First-principles data

Crystal & Space group & Functional & Result \\
\hline
trigonal CaAu$_2$ZnGa$_2$ & P-3m1 & r2SCAN & quadrupole coupling size (Zn) 5.57 MHz; highest NQR line (Zn) 1.67 MHz; field gradient Vzz (Ga) 8.12 ×10²¹ V/m²; field gradient's asymmetry (Ga) 0.00; quadrupole coupling size (Ga) 33.6 MHz; highest NQR line (Ga) 16.8 MHz \\
triclinic CaZnSi$_3$O$_8$ & P-1 & r2SCAN & quadrupole coupling size (Zn) 16.0 MHz; highest NQR line (Zn) 4.33 MHz \\
Mg2ZnGa & Amm2 & r2SCAN & quadrupole coupling size (Ga) 32.9 MHz; highest NQR line (Ga) 16.6 MHz \\
NiRuF6 & R-3 & r2SCAN+U & quadrupole coupling size (Ru) 272 MHz; highest NQR line (Ru) 81.6 MHz; field gradient Vzz (F) 15.7 ×10²¹ V/m²; field gradient's asymmetry (F) 0.08 \\
monoclinic CsNaMoS$_4$ & P2$_1$/m & r2SCAN+rVV10 & quadrupole coupling size (Na) 1.31 MHz; highest NQR line (Na) 0.705 MHz; field gradient Vzz (Mo) -1.47 ×10²¹ V/m²; field gradient's asymmetry (Mo) 0.92; quadrupole coupling size (Mo) 0.783 MHz; highest NQR line (Mo) 0.210 MHz \\
Ti4ZnGa3 & Fmmm & r2SCAN & quadrupole coupling size (Zn) 14.8 MHz; highest NQR line (Zn) 4.44 MHz \\
NbPd6Cu & P4/mmm & r2SCAN & quadrupole coupling size (Cu) 4.39 MHz; highest NQR line (Cu) 2.20 MHz \\
cubic La$_{12}$Ni$_6$Ag & Im-3 & r2SCAN & quadrupole coupling size (Ni) 26.0 MHz; highest NQR line (Ni) 13.5 MHz; field gradient Vzz (Ag) 0.00 ×10²¹ V/m² \\